Simulation summary

CrWN2 (R3m), up-up-down spin configuration / LDA (remark: doubtful: it includes the strain energy of another functional's geometry) / energy relative to the ferromagnetically initialized state -35.53 meV per Cr atom